Calculated properties

PET-MAD-S 1.6 (machine-learned potential) gives HfZrTi₂Ge₂Si₆ in C2 a volume of the conventional unit cell of 375.6 Å³ and a number of formula units Z of 2.

r2SCAN gives Ti₅N₆ in C2/m a volume of the conventional unit cell (Z = 2) of 220.9 Å³.

r2SCAN predicts that Ti2Nb8Cu in I4/mmm has a volume of the conventional unit cell (22 atoms) of 379.3 Å³ and a volume per atom of 17.24 Å³.

HSE06 gives LiScAgAl in I4̄m2 a volume of the conventional unit cell (8 atoms) of 135.4 Å³ and a volume per atom of 16.93 Å³.